* HP3-SiS2: HSE06@PBE calculated minimum vertical band gap 4.095 eV
* LiNi2Al4 [P4/mmm]: DFT-PBEsol minimum eigenvalue of the electron-phonon resistivity tensor ρe-ph at 300 K 5.63 μΩ-cm, electrical resistivity anisotropy ratio (max/min) 1.12, electron-phonon resistivity at 77 K in the Ziman approximation 0.59 μΩ-cm, phonon-limited TCR at 300 K 0.40 % per K, electron mean free time in the Drude model at 300 K 16.3 fs, plasma frequency (PBEsol) 7.17 eV